Q: What does r2SCAN meta-GGA give for Ca1 N3 Zr2 (#71)?
A: The elastic constant (C11) is 199 GPa, the elastic constant (C12) is 73.8 GPa, the elastic constant (C13) is 66.1 GPa, the elastic constant (C22) is 360 GPa, the elastic constant (C23) is 138 GPa and the elastic constant (C33) is 287 GPa.

Task: estimate the r2SCAN+rVV10 result for hexagonal Bi₂Ge₂Te₅.
Answer: elastic constant (C11) 83.9 GPa, elastic constant (C12) 17.5 GPa, elastic constant (C13) 20.9 GPa, elastic constant (C33) 43.8 GPa, elastic constant (C44) 25.3 GPa and elastic constant (C14) -11.9 GPa

Task: estimate the r2SCAN+rVV10 result for O13 Sc2 Te5 (#2).
Answer: elastic constant (C11) 151 GPa, elastic constant (C12) 30.1 GPa, elastic constant (C13) 26.1 GPa, elastic constant (C22) 123 GPa, elastic constant (C23) 18.1 GPa and elastic constant (C33) 89.6 GPa

Q: What does r2SCAN meta-GGA give for Ni2In-type CaH2 (P63/mmc)?
A: The elastic constant (C11) is 104 GPa, the elastic constant (C12) is 60.0 GPa, the elastic constant (C13) is 22.3 GPa, the elastic constant (C33) is 64.5 GPa and the elastic constant (C44) is 48.2 GPa.